[PET-MAD-S 1.6 (machine-learned potential)] B2 AuY: unit-cell volume (Z = 1) = 46.61 Å³
[GGA-PBEsol] rhombohedral Nb₂Si₃C₅ (space group R3m): unit-cell volume (hexagonal axes, 30 atoms) = 352.1 Å³